Simulation summary

Sc$_5$SiSe$_4$ (110) (space group I4/m)
functional: DFT (r2SCAN)
workfunction: 2.9 eV

PdAuZn4 (space group C2/m)
functional: DFT (r2SCAN)
elastic constant C$_{46}$: 1.9 GPa